Formula & Space group & Theory & Result \\
\hline
In$_4$AlN$_5$ & I$\bar{4}$m2, No. 119 & DFT (PBEsol) & volume of the conventional unit cell 286.9 Å³; number of atoms in the cell 20 \\
MgY$_6$Ag & P$\bar{6}$m2, No. 187 & DFT (PBE) & volume of the conventional unit cell 231.4 Å³; number of formula units Z 1; volume per atom 28.93 Å³ \\
K$_2$NaCrF$_6$ & P4/mmm, No. 123 & r²SCAN+U & volume of the conventional unit cell 142.2 Å³; number of atoms in the cell 10 \\
Hf$_2$S$_3$Se & Pm, No. 6 & DFT-LDA & volume of the conventional unit cell (6 atoms) 129.4 Å³ \\
Lu2SI2 & P-3m1 & r²SCAN+rVV10 & volume of the conventional unit cell 138.6 Å³; number of atoms in the cell 5; volume per atom 27.71 Å³ \\
CoGe & P6/mmm, No. 191 & DFT (PBEsol) & volume of the conventional unit cell 80.12 Å³; number of formula units Z 3 \\
TaNbRu$_2$ & P4mm, No. 99 & DFT (PBEsol) & volume of the conventional unit cell 249.1 Å³; number of formula units Z 4; volume per atom 15.57 Å³ \\
CuNbW₂S₆ & C2 & DFT (PBE) & volume of the conventional unit cell (Z = 2) 404.0 Å³; volume per atom 20.20 Å³ \\
Ag$_2$S$_3$Mo$_3$O$_{16}$ & C2, No. 5 & DFT (PBEsol) & volume of the conventional unit cell (48 atoms) 670.0 Å³ \\
Ta6C5 & C2/m & r2SCAN meta-GGA & volume of the conventional unit cell 263.3 Å³; number of atoms in the cell 22 \\
NbS$_2$ & R$\bar{3}$m, No. 166 & HSE06+D3(BJ) & volume of the conventional unit cell (hexagonal axes) 165.5 Å³; number of formula units Z 3 \\
Ir2MgGa & Fm-3m & DFT (PBEsol) & volume of the conventional unit cell 223.3 Å³; number of atoms in the cell 16; volume per atom 13.96 Å³ \\
Si5C4Ge & I-4m2 & DFT (PBEsol) & volume of the conventional unit cell 238.0 Å³; number of formula units Z 2 \\
Nb$_2$Re & I4/mmm, No. 139 & r2SCAN meta-GGA & volume of the conventional unit cell 100.8 Å³; number of formula units Z 2 \\
Mg5ZrPd4 & P4/mmm & r2SCAN meta-GGA & volume of the conventional unit cell 170.6 Å³; number of formula units Z 1 \\
GaAl$_2$PSb$_2$ & Imm2, No. 44 & r2SCAN meta-GGA & volume of the conventional unit cell 312.6 Å³; number of atoms in the cell 12 \\
MgPrGa & P-62m & r2SCAN meta-GGA & volume of the conventional unit cell 221.4 Å³; number of atoms in the cell 9; volume per atom 24.60 Å³ \\
Sr3ZrTi2O9 & P-3m1 & MACE-MPA-0 (machine-learned potential) & volume of the conventional unit cell 195.9 Å³; number of atoms in the cell 15 \\
La2CuLiSi2 & Amm2 & BEEF-vdW & volume of the conventional unit cell (12 atoms) 267.3 Å³ \\
HfZrCrN$_3$ & P3m1, No. 156 & PET-OMat-S (machine-learned potential) & volume of the conventional unit cell 64.79 Å³; number of formula units Z 1 \\
Ag$_5$AuSn$_2$ & Pm, No. 6 & PET-OMat-S (machine-learned potential) & volume of the conventional unit cell 155.8 Å³; number of formula units Z 1 \\
Pt$_2$InTe$_3$ & P$\bar{3}$m1, No. 164 & r²SCAN+rVV10 & volume of the conventional unit cell (12 atoms) 298.6 Å³ \\
NbVSiO$_5$ & C2/c, No. 15 & r²SCAN+U & volume of the conventional unit cell (Z = 4) 391.4 Å³ \\
GeAs & C2, No. 5 & r²SCAN+D4 & volume of the conventional unit cell 927.2 Å³; number of formula units Z 20 \\
BaSbAs & P2$_1$/m, No. 11 & PET-MAD-S 1.6 (machine-learned potential) & volume of the conventional unit cell (6 atoms) 196.2 Å³ \\
Pd3CuSn2 & P4/mmm & HSE12s & volume of the conventional unit cell 99.31 Å³; number of atoms in the cell 6; volume per atom 16.55 Å³ \\
Cu & Fm$\bar{3}$m, No. 225 & DFT-LDA & volume of the conventional unit cell (4 atoms) 43.77 Å³ \\
CoSc4Cl5 & C2/m & r2SCAN meta-GGA & volume of the conventional unit cell 442.8 Å³; number of formula units Z 2 \\
ScPb$_2$NbO$_6$ & Amm2, No. 38 & MACE-MPA-0 (machine-learned potential) & volume of the conventional unit cell (Z = 2) 290.8 Å³ \\
GeSiN$_2$O & Cc, No. 9 & MACE-MPA-0+D3(BJ) (machine-learned potential) & volume of the conventional unit cell (Z = 4) 257.4 Å³; volume per atom 12.87 Å³ \\
Ti4SbAsN2 & P-6m2 & r2SCAN meta-GGA & volume of the conventional unit cell (Z = 1) 109.3 Å³ \\
Rb2CAs2 & C2/m & r2SCAN meta-GGA & volume of the conventional unit cell 353.8 Å³; number of atoms in the cell 10; volume per atom 35.38 Å³ \\